Crystal	Space group	System	Theory	Result
CrIrS	Cmcm	-	HSE06+D3(BJ)	lowest Γ-point phonon frequency excluding acoustic modes (imaginary reported as negative) 126.4 cm^-1
GeSe2	R-3m	on the lattice of PtSe2	r2SCAN+rVV10	lowest Γ-point phonon frequency excluding acoustic modes (imaginary reported as negative) 103.8 cm^-1
BaSrO4	Cmmm	+1% biaxial strain in the (100) plane, other dimensions held	LDA	lowest Γ-point phonon frequency excluding acoustic modes (imaginary reported as negative) -121.0 cm^-1; ⟨ε∞⟩ 3.548; static refractive index n(0) averaged over directions 1.883
Hf2WSe2Te4	P3m1	-	r2SCAN+rVV10	lowest Γ-point phonon frequency excluding acoustic modes (imaginary reported as negative) 18.51 cm^-1